Simulation summary

r2SCAN gives NaSnS$_{2}$ (R-3m) a Sn 5s PDOS at E$_{F}$ (states/eV/Sn atom) of 0.79, a Sn 5p PDOS at E$_{F}$ (states/eV/Sn atom) of 0.029 and a S 3p PDOS at E$_{F}$ (states/eV/S atom) of 0.67.
r2SCAN+rVV10 gives Y$_{3}$ScSb$_{4}$ (Cmmm) an Y 4d PDOS at E$_{F}$ (states/eV/Y atom) of 0.15, a Sc 3d PDOS at E$_{F}$ (states/eV/Sc atom) of 0.17, a Sb 5s PDOS at E$_{F}$ (states/eV/Sb atom) of 0.00 and a Sb 5p PDOS at E$_{F}$ (states/eV/Sb atom) of 0.086.
r2SCAN gives ZrTiNb2 (P4mm) a Zr 4d PDOS at E$_{F}$ (states/eV/Zr atom) of 1.08, a Ti 3d PDOS at E$_{F}$ (states/eV/Ti atom) of 1.29 and a Nb 4d PDOS at E$_{F}$ (states/eV/Nb atom) of 1.07.
r2SCAN predicts that Zr3AgN (Cmcm) has a Zr 4d PDOS at E$_{F}$ (states/eV/Zr atom) of 0.90, an Ag 4d PDOS at E$_{F}$ (states/eV/Ag atom) of 0.11 and a N 2p PDOS at E$_{F}$ (states/eV/N atom) of 0.055.
r2SCAN gives TaCo$_{4}$Al$_{5}$ (P4/mmm) a Ta 5d PDOS at E$_{F}$ (states/eV/Ta atom) of 0.54, a Co 3d PDOS at E$_{F}$ (states/eV/Co atom) of 0.42 and an Al 3p PDOS at E$_{F}$ (states/eV/Al atom) of 0.12.
r2SCAN predicts that FePt6Cu5 (Immm) has a Fe 3d PDOS at E$_{F}$ (states/eV/Fe atom) of 0.35, a Pt 5d PDOS at E$_{F}$ (states/eV/Pt atom) of 0.41 and a Cu 3d PDOS at E$_{F}$ (states/eV/Cu atom) of 0.23.
r2SCAN predicts that TiMnCo$_{2}$ (P4/mmm) has a Ti 3d PDOS at E$_{F}$ (states/eV/Ti atom) of 0.27, a Mn 3d PDOS at E$_{F}$ (states/eV/Mn atom) of 0.13 and a Co 3d PDOS at E$_{F}$ (states/eV/Co atom) of 0.091.
r2SCAN predicts that Y$_{5}$Co$_{2}$Pd (I4/mcm) has an Y 4d PDOS at E$_{F}$ (states/eV/Y atom) of 0.82, a Co 3d PDOS at E$_{F}$ (states/eV/Co atom) of 0.53 and a Pd 4d PDOS at E$_{F}$ (states/eV/Pd atom) of 0.092.
r2SCAN+rVV10 predicts that TlAg$_{2}$RuBr$_{8}$ (P2/m) has a Tl 6s PDOS at E$_{F}$ (states/eV/Tl atom) of 0.007, a Tl 6p PDOS at E$_{F}$ (states/eV/Tl atom) of 0.003, an Ag 4d PDOS at E$_{F}$ (states/eV/Ag atom) of 0.20, a Ru 4d PDOS at E$_{F}$ (states/eV/Ru atom) of 1.41 and a Br 4p PDOS at E$_{F}$ (states/eV/Br atom) of 0.17.
r2SCAN gives ScCo2Al (P4/mmm) a Sc 3d PDOS at E$_{F}$ (states/eV/Sc atom) of 0.31, a Co 3d PDOS at E$_{F}$ (states/eV/Co atom) of 0.47 and an Al 3p PDOS at E$_{F}$ (states/eV/Al atom) of 0.21.
r2SCAN predicts that Ti$_{3}$Cu$_{4}$Si$_{6}$ (I4/mmm) has a Ti 3d PDOS at E$_{F}$ (states/eV/Ti atom) of 0.71, a Cu 3d PDOS at E$_{F}$ (states/eV/Cu atom) of 0.061 and a Si 3p PDOS at E$_{F}$ (states/eV/Si atom) of 0.13.
r2SCAN gives Ba5Al2Si7 (C2/m) a Ba 5d PDOS at E$_{F}$ (states/eV/Ba atom) of 0.48, an Al 3p PDOS at E$_{F}$ (states/eV/Al atom) of 0.23 and a Si 3p PDOS at E$_{F}$ (states/eV/Si atom) of 0.21.
r2SCAN+rVV10 gives Ge3Te4 (C2/m) a Ge 4s PDOS at E$_{F}$ (states/eV/Ge atom) of 0.17, a Ge 4p PDOS at E$_{F}$ (states/eV/Ge atom) of 0.092, a Te 5s PDOS at E$_{F}$ (states/eV/Te atom) of 0.010 and a Te 5p PDOS at E$_{F}$ (states/eV/Te atom) of 0.39.
r2SCAN gives ZrRhAu2 (P4/nmm) a Zr 4d PDOS at E$_{F}$ (states/eV/Zr atom) of 0.90, a Rh 4d PDOS at E$_{F}$ (states/eV/Rh atom) of 0.38 and an Au 5d PDOS at E$_{F}$ (states/eV/Au atom) of 0.10.
r2SCAN predicts that Y$_{3}$Ni$_{2}$Al$_{6}$ (Im-3m) has an Y 4d PDOS at E$_{F}$ (states/eV/Y atom) of 0.47, a Ni 3d PDOS at E$_{F}$ (states/eV/Ni atom) of 0.20 and an Al 3p PDOS at E$_{F}$ (states/eV/Al atom) of 0.15.
r2SCAN predicts that TaNb$_{2}$Zn (P4mm) has a Ta 5d PDOS at E$_{F}$ (states/eV/Ta atom) of 0.89, a Nb 4d PDOS at E$_{F}$ (states/eV/Nb atom) of 0.86 and a Zn 3d PDOS at E$_{F}$ (states/eV/Zn atom) of 0.019.